Calculated properties

With PBEsol, we obtain for W₃Si₅Ge (space group C2) a conventional cell volume of 244.2 Å³ and a number of atoms in the cell of 18.

Calculations on Mg₃S₂Se (space group Cc) with r2SCAN yield a conventional cell volume (Z = 4) of 571.8 Å³.

With HSE06, we obtain for W₂MoPt (space group Pmmm) a conventional cell volume of 62.11 Å³ and a number of formula units Z of 1.

Calculations on calcite-type gallium borate (space group R3̄c) with LAK yield a conventional cell volume (hexagonal axes, Z = 6) of 263.7 Å³.